Computed values

* h-BN in P63/mmc, substitutional Al on the B site neighboring substitutional C on the B site: r2SCAN meta-GGA (+/0) donor level above the valence band 3.30 eV, (0/−) acceptor level above the valence band 4.20 eV
* YCuOSe in P4/nmm, interstitial H: r²SCAN with HSE06 band edges (+/0) donor level above the valence band 1.06 eV, (+/0) donor level below the conduction band 1.37 eV, (0/−) acceptor level above the valence band 1.18 eV, (0/−) acceptor level below the conduction band 1.25 eV